Compound  Symmetry  Case  Theory  Remark  Result
a-Si$_{18}$Ga$_7$Se$_{56.2}$Te$_{18.8}$  -  -  r²SCAN+D3  a learned potential made the glass  formation energy E$_f$ -0.283 eV atom⁻¹
LiHfPtGa  #216  -  LDA  -  calculated lowest direct bandgap 2.113 eV
LaIn(AsO$_4$)$_2$  #82  -  r2SCAN  -  average volume per atom 12.1 Å^3/atom
Y$_3$SiTe$_2$  #71  -  PBEsol with spin–orbit coupling  -  unscreened plasma energy ħω_pl 3.7 eV; rms Fermi velocity 0.64 ×10⁶ m/s; spin-summed Fermi-level DOS 0.34 per eV per atom; electron-phonon coupling parameter λ$_{ep}$ 0.24; transport electron-phonon coupling constant 0.29; phonon energy at 50% of the integrated transport EPC strength λ$_{tr}$ 14 meV
ordered CsSn$_{0.5}$Ge$_{0.5}$  #112  -  r2SCAN  -  average volume per atom 45.1 Å^3/atom
hexagonal Y$_2$O$_2$S  #164  missing O atom (VO)  r²SCAN with HSE06 band edges  -  zero-phonon line (ZPL) for electron capture at q = +2 2.10 eV; relaxation energy E$_{rel}$ (electron capture, initial charge +2) 0.82 eV; average phonon energy ⟨ħω⟩ for electron trapping at a defect of charge +2 34 meV; lower bound on the Huang–Rhys factor S for electron capture in charge state +2 24.2; classical NMP barrier (e⁻ capture, initial charge state +2) 0.50 eV; PL band maximum ħω_max for radiative capture of a CBM electron in charge state +2 1.28 eV
hexagonal NiSe  #194  -  r2SCAN  -  bulk modulus B$_0$ 96 GPa
Mn$_3$O$_4$F$_2$  #14  -  r²SCAN+U  -  bulk modulus B$_0$ 152 GPa